Calculations on HfPtSi [Pnma] with r2SCAN yield a nearest neighbours (Pt–Si) of 2.47 Å and a nearest neighbours (Hf–Si) of 2.73 Å.
Calculations on Cu2Sr3Si4 [C2/m] with r2SCAN yield a nearest neighbours (Cu–Si) of 2.34 Å and a nearest neighbours (Sr–Si) of 3.29 Å.